Simulation summary

With r2SCAN+rVV10, we obtain for Bi₂AlBaLi (space group #119) an average volume per atom of 29 A^3/atom.
With r2SCAN+U, we obtain for CoGeO3 (space group C2/c) a vibrational Helmholtz free energy at 50 K of 72 meV atom⁻¹, a vibrational Helmholtz free energy at 100 K of 70 meV atom⁻¹, a vibrational Helmholtz free energy at 200 K of 62 meV atom⁻¹, a vibrational Helmholtz free energy at 298 K of 47 meV atom⁻¹, a vibrational Helmholtz free energy at 600 K of -34 meV atom⁻¹ and a vibrational Helmholtz free energy at 1000 K of -197 meV atom⁻¹.
Calculations on AgAu₃ (space group #65) with HSE12s yield an average DOS within approximately ±0.4 eV of the Fermi level of 0.253 states/eV per atom.
Calculations on positive charge carriers (holes) in NiAs-type BaO with r2SCAN+SOC yield a Seebeck coefficient (1e+18 cm⁻³ doping, 600 K) of 811 uV/K, a Seebeck coefficient (1e+19 cm⁻³ doping, 600 K) of 613 uV/K, a Seebeck coefficient (1e+20 cm⁻³ doping, 600 K) of 416 uV/K and a Seebeck coefficient (1e+21 cm⁻³ doping, 600 K) of 228 uV/K.
Calculations on Mg8SeSTe6 (space group Pm) with TPSS (remark: doubtful) yield a direction-averaged hole mass m_h (harmonic mean) of 0.571 m_0.
With DFT-r2SCAN, we obtain for Ti2PtCu3 (space group Fddd) a maximum ρλ over the transport axes of 33.8 ×10⁻¹⁶ Ω m².
With the study of a defect (r2SCAN+rVV10, along one configuration coordinate), we obtain for Mo on As's site in realgar (As4S4) (space group P21/c) a defect luminescence FWHM at 300 K of 0.20 eV and a Huang–Rhys parameter S of the defect center of 5.5.
With DFT-PBEsol, we obtain for Pt₆TaHf (space group #194) a rigidity modulus of 119 GPa and a Young's modulus (Y) of 312 GPa.